Compound	Functional	Remark	Result
In0.1875Ga0.8125As0.3125Sb0.6875/AlAs0.1875Sb0.8125 on InAs(001)	HSE06 + spin-orbit coupling	-	electron barrier from the first layer into the second 0.680 eV; hole barrier from the first layer into the second 0.452 eV; calculated first layer's gap 0.340 eV; calculated second layer's gap 1.47 eV
In0.5625Ga0.4375As0.125Sb0.875/GaSb heterojunction, (110) orientation, at the in-plane lattice constant of InAs	HSE06 + spin-orbit coupling	-	electron barrier from the first layer into the second 0.255 eV; calculated second layer's gap 0.619 eV
β-AlGaO3/β-In0.25Al0.75GaO3 heterojunction, (010) orientation, at the in-plane lattice constant of β-Ga2O3	a dielectric-dependent hybrid + spin-orbit coupling	-	electron barrier from the first layer into the second -0.549 eV; calculated first layer's gap 6.116 eV; calculated second layer's gap 5.541 eV
In0.5625Ga0.4375As0.25Sb0.75/In0.375Al0.625As0.375Sb0.625 heterojunction, (001) orientation, at the in-plane lattice constant of AlSb	HSE06 + spin-orbit coupling	-	electron barrier from the first layer into the second 0.567 eV; hole barrier from the first layer into the second 0.369 eV; calculated first layer's gap 0.183 eV; calculated second layer's gap 1.119 eV
Ga0.4375In0.5625As/In0.1875Al0.4375Ga0.375As0.625Sb0.375 heterojunction, (001) orientation, at the in-plane lattice constant of InP	HSE06 + spin-orbit coupling	-	electron barrier from the first layer into the second 0.738 eV; hole barrier from the first layer into the second -0.141 eV; calculated first layer's gap 0.601 eV; calculated second layer's gap 1.20 eV
Ga0.75In0.25N/Al0.875In0.125N heterojunction, (0001) orientation, at the in-plane lattice constant of GaN	HSE06 + spin-orbit coupling	-	electron barrier from the first layer into the second 1.32 eV; calculated first layer's gap 2.30 eV; calculated second layer's gap 4.34 eV
La0.5Y0.5ScO3/PbSn0.5Ti0.5O3 on PbSn0.5Ti0.5O3(001)	a dielectric-dependent hybrid + spin-orbit coupling	this method failed a lab check: barrier for electrons	electron barrier from the first layer into the second -2.186 eV
Sn0.09375Si0.90625/Ge0.40625Si0.59375 heterojunction, (001) orientation, at the in-plane lattice constant of Si0.75Ge0.25	HSE06 + spin-orbit coupling	-	electron barrier from the first layer into the second 0.169 eV; hole barrier from the first layer into the second -0.036 eV; calculated first layer's gap 0.818 eV; calculated second layer's gap 0.951 eV
Mg0.8125Cd0.1875S/Mg0.9375Hg0.0625S heterojunction, (001) orientation, at the in-plane lattice constant of GaAs	HSE06 + spin-orbit coupling	-	electron barrier from the first layer into the second -0.082 eV; hole barrier from the first layer into the second 0.002 eV; calculated first layer's gap 3.889 eV; calculated second layer's gap 3.809 eV
Al0.375Ga0.625N/In0.125Al0.875N on AlN(0001)	HSE06 + spin-orbit coupling	-	electron barrier from the first layer into the second 0.141 eV; calculated first layer's gap 4.13 eV; calculated second layer's gap 4.46 eV
La0.5Y0.5Al0.75In0.25O3/YScO3 on La0.5Bi0.5Al0.5Sc0.5O3(001)	a dielectric-dependent hybrid + spin-orbit coupling	this method failed a lab check: barrier for electrons	electron barrier from the first layer into the second 0.229 eV
In0.3125Ga0.6875Sb/AlAs0.125Sb0.875 on AlSb(001)	HSE06 + spin-orbit coupling	-	electron barrier from the first layer into the second 0.559 eV; hole barrier from the first layer into the second 0.536 eV; calculated first layer's gap 0.323 eV; calculated second layer's gap 1.419 eV
β-AlGa0.5In0.5O3/β-Al0.25In0.5Ga1.25O3 heterojunction, (010) orientation, at the in-plane lattice constant of β-AlGa0.5In0.5O3	a dielectric-dependent hybrid + spin-orbit coupling	-	electron barrier from the first layer into the second -0.358 eV; calculated first layer's gap 5.14 eV; calculated second layer's gap 4.58 eV
Ge0.25Si0.75/Si0.9375Ge0.03125Sn0.03125 heterojunction, (001) orientation, at the in-plane lattice constant of Ge0.25Si0.75	HSE06 + spin-orbit coupling	-	electron barrier from the first layer into the second -0.110 eV; hole barrier from the first layer into the second 0.0739 eV; calculated first layer's gap 1.02 eV; calculated second layer's gap 0.985 eV
β-Ga1.75In0.25O3/β-Ga1.25Al0.75O3 heterojunction, (010) orientation, at the in-plane lattice constant of β-Al0.25Ga1.75O3	a dielectric-dependent hybrid + spin-orbit coupling	-	electron barrier from the first layer into the second 1.04 eV; calculated first layer's gap 4.88 eV; calculated second layer's gap 5.85 eV
In0.875Al0.125As0.9375P0.0625/ZnS0.0625Se0.4375Te0.5 heterojunction, (110) orientation, at the in-plane lattice constant of InP	HSE06 + spin-orbit coupling	this method failed a lab check: barrier for electrons	electron barrier from the first layer into the second 0.740 eV
Hg0.25Zn0.4375Mg0.3125S0.0625Se0.5625Te0.375/Zn0.125Cd0.25Mg0.625Se heterojunction, (110) orientation, at the in-plane lattice constant of Cd0.125Mg0.875Se	HSE06 + spin-orbit coupling	-	electron barrier from the first layer into the second 0.390 eV; hole barrier from the first layer into the second 0.928 eV; calculated first layer's gap 1.358 eV; calculated second layer's gap 2.675 eV
Al0.25Ga0.75N/In0.0625Ga0.9375N on ZnO(10−10)	HSE06 + spin-orbit coupling	-	electron barrier from the first layer into the second -0.375 eV; calculated first layer's gap 3.433 eV; calculated second layer's gap 2.889 eV
Ga0.9375Al0.0625As/AlSb0.0625As0.9375 heterojunction, (001) orientation, at the in-plane lattice constant of GaAs	HSE06 + spin-orbit coupling	-	electron barrier from the first layer into the second 0.024 eV; hole barrier from the first layer into the second 0.381 eV; calculated first layer's gap 1.373 eV; calculated second layer's gap 1.778 eV
CdTe/Hg0.3125Mg0.6875Se0.1875Te0.8125 heterojunction, (001) orientation, at the in-plane lattice constant of CdTe	HSE06 + spin-orbit coupling	-	electron barrier from the first layer into the second -0.005 eV; hole barrier from the first layer into the second 0.228 eV; calculated first layer's gap 1.266 eV; calculated second layer's gap 1.489 eV
GaAs/Al0.125Ga0.875As0.5625Sb0.4375 heterojunction, (001) orientation, at the in-plane lattice constant of GaAs	HSE06 + spin-orbit coupling	-	electron barrier from the first layer into the second 0.234 eV; hole barrier from the first layer into the second -0.534 eV; calculated first layer's gap 1.30 eV; calculated second layer's gap 1.00 eV
Ge0.9375Si0.0625/Hg0.0625Zn0.9375S0.0625Se0.9375 heterojunction, (110) orientation, at the in-plane lattice constant of Ge	HSE06 + spin-orbit coupling	this method failed a lab check: barrier for electrons	electron barrier from the first layer into the second -0.011 eV
Cd0.6875Zn0.3125Se/Zn0.375Mg0.625Se0.875Te0.125 heterojunction, (001) orientation, at the in-plane lattice constant of InP	HSE06 + spin-orbit coupling	-	electron barrier from the first layer into the second 0.833 eV; hole barrier from the first layer into the second 0.185 eV; calculated first layer's gap 1.56 eV; calculated second layer's gap 2.57 eV
ZnTe0.6875S0.3125/Hg0.125Zn0.6875Cd0.0625Mg0.125S0.9375Se0.0625 heterojunction, (001) orientation, at the in-plane lattice constant of GaAs	HSE06 + spin-orbit coupling	-	electron barrier from the first layer into the second -0.523 eV; hole barrier from the first layer into the second 1.38 eV; calculated first layer's gap 1.68 eV; calculated second layer's gap 2.54 eV
Ge0.5Si0.5/Sn0.125Si0.875 heterojunction, (001) orientation, at the in-plane lattice constant of Ge0.5Si0.5	HSE06 + spin-orbit coupling	-	electron barrier from the first layer into the second -0.161 eV; hole barrier from the first layer into the second 0.037 eV; calculated first layer's gap 0.968 eV; calculated second layer's gap 0.844 eV
Zn0.9375Mg0.0625S0.0625Se0.9375/ZnS0.3125Se0.1875Te0.5 heterojunction, (001) orientation, at the in-plane lattice constant of GaAs	HSE06 + spin-orbit coupling	-	electron barrier from the first layer into the second 0.359 eV; hole barrier from the first layer into the second -0.701 eV; calculated first layer's gap 2.402 eV; calculated second layer's gap 2.060 eV
InSb0.0625As0.9375/Al0.5In0.5As heterojunction, (001) orientation, at the in-plane lattice constant of InAs	HSE06 + spin-orbit coupling	-	electron barrier from the first layer into the second 0.617 eV; hole barrier from the first layer into the second 0.198 eV; calculated first layer's gap 0.212 eV; calculated second layer's gap 1.03 eV
Ge0.8125Si0.1875/Ge0.96875Si0.03125 heterojunction, (001) orientation, at the in-plane lattice constant of Ge	HSE06 + spin-orbit coupling	-	electron barrier from the first layer into the second 0.005 eV; hole barrier from the first layer into the second -0.096 eV; calculated first layer's gap 0.824 eV; calculated second layer's gap 0.733 eV
Ga0.0625In0.9375As/AlSb0.9375As0.0625 heterojunction, (001) orientation, at the in-plane lattice constant of GaSb	HSE06 + spin-orbit coupling	-	electron barrier from the first layer into the second 1.407 eV; hole barrier from the first layer into the second -0.146 eV; calculated first layer's gap 0.241 eV; calculated second layer's gap 1.502 eV